At the PET-MAD-S 1.6 (machine-learned potential) level, GaYN₂ in P4̄m2, no. 115 shows a C44 of 48.32 GPa, a νH of 0.361, a polycrystalline longitudinal elastic wave velocity vl of 6.082 km s⁻¹, a transverse elastic wave velocity in the polycrystal of 2.834 km s⁻¹ and a Debye temperature from elastic constants of 389.1 K.